r²SCAN with HSE06 band edges gives Nb on W's site in Sr2MgWO6 (I4/m) an emission FWHM at room temperature for electron capture in charge state 0 of 0.65 eV.